First-principles data

## ErAG garnet
PBE+D3 results
compressional wave velocity v_p: 7.13 km/s
transverse speed of sound: 4.11 km/s
Debye temperature θ_D: 617 K
measured: Debye temperature 630 K

## cubic aluminum antimonide
r²SCAN+rVV10 results
compressional wave velocity v_p: 4.87 km/s
transverse speed of sound: 2.76 km/s
Debye temperature θ_D: 295 K
measured: longitudinal speed of sound 4.85 km/s (298 K), transverse speed of sound 2.84 km/s, Debye temperature 292 K